HSE predicts that lithium tantalate (space group #52) has a calculated band gap of 4.72 eV. As measured, LiTaO3 (R3c) has a band gap of 4.7 eV. r²SCAN+rVV10 gives LiMg3InTe5 (space group #1) a calculated band gap of 2.36 eV. r²SCAN gives Cs2CuAgPo2 (space group #115) a calculated band gap of 0.59 eV. HSE predicts that Na2Li2PdO4 (space group #12) has a calculated band gap of 2.61 eV.